Within DFT (PBEsol), ordered In0.5Ga0.5N [R3m, no. 160] (+1.5% uniaxial strain along [0001]) is found to have a Debye temperature from elastic wave velocities of 458.9 K.
Within DFT-LDA, ordered PbTe0.25Se0.75 [Pm-3m, no. 221] is found to have a Debye temperature from elastic wave velocities of 204.5 K.
AlIn2PSb2 [I-4m2, no. 119] was studied in DFT (PBEsol), where its Debye temperature from elastic wave velocities equals 247.4 K.
Within DFT (r2SCAN), ordered Hf0.5Ti0.5B [P4/mmm, no. 123] is found to have a Debye temperature from elastic wave velocities of 471.4 K.